RbBiSeS (#160) by DFT-HSE06 -> calculated least direct gap 2.24 eV, calculated band gap with spin-orbit coupling 1.31 eV, calculated least direct gap with spin-orbit coupling 1.68 eV
CuIrF6 (#2) by r2SCAN+U -> calculated least direct gap 0.61 eV
calcite-type GaBO3 (R-3c), on the r2SCAN structure by r2SCAN0 -> calculated least direct gap 7.53 eV
LiFeMoO4Cl (P21/m) by DFT-HSE06 -> calculated least direct gap 2.85 eV
UW2Se6 (#8) by HSE06+D3 -> calculated least direct gap 0.48 eV, density 9.48 g/cm³, energy above competing phases 310 meV/atom
PuVO3 (#2) by DFT-HSE06 -> calculated least direct gap 2.53 eV
UTe4Cl6 (#12) by DFT-HSE06 -> calculated least direct gap 0.91 eV
In2ZrBr4Cl2 (#12) by r2SCAN+rVV10 -> calculated least direct gap 2.54 eV
K2PtO2 (#71) by DFT-r2SCAN -> calculated least direct gap 2.29 eV, calculated band gap with spin-orbit coupling 2.17 eV
Ag3AsS4 (silver tetrathioarsenate) (#31) by DFT-HSE06 -> calculated least direct gap 1.57 eV, calculated band gap with spin-orbit coupling 1.56 eV
ZrSeS (#31) by r2SCAN+rVV10 -> calculated least direct gap 1.05 eV
CoAsP (P21) by DFT-HSE06 -> calculated least direct gap 0.50 eV, calculated band gap with spin-orbit coupling 0.48 eV
ErScS3 (Pnma) by DFT-HSE06 (remark: 4f levels left out) -> calculated least direct gap 2.96 eV
Mg4Al6O13 (#217) by DFT-HSE06 -> calculated least direct gap 5.60 eV
Li4Co2(PO4)F5 (#36) by r2SCAN+U -> calculated least direct gap 3.42 eV
Ba2TiNbS6 (#166) by DFT-HSE06 -> calculated least direct gap 0.82 eV, calculated band gap with spin-orbit coupling 0.48 eV
NaSr3TaO6 (#167) by DFT-r2SCAN -> calculated least direct gap 4.40 eV, calculated band gap with spin-orbit coupling 4.38 eV
AgH2Cl4 (#2) by DFT-HSE06 -> calculated least direct gap 1.63 eV
UTiI6 (C2/m) by DFT-HSE06 -> calculated least direct gap 1.40 eV
Ag2ZnGeSe4 (I-42m) by DFT-HSE06 -> calculated least direct gap 0.83 eV, calculated band gap with spin-orbit coupling 0.74 eV, density 5.53 g/cm³, energy above competing phases 31 meV/atom
GdLuO3 (#73) by DFT-HSE06 -> calculated least direct gap 5.11 eV, calculated band gap with spin-orbit coupling 5.00 eV
thortveitite-type cadmium diarsenate (#12) by DFT-HSE06 -> calculated least direct gap 4.20 eV, density 5.30 g/cm³, energy above competing phases -5 meV/atom
Ba2YAg5Se6 (C2/m) by DFT-HSE06 -> calculated least direct gap 2.06 eV, calculated band gap with spin-orbit coupling 1.89 eV
RaZrS3 (#62) by DFT-HSE06 -> calculated least direct gap 1.61 eV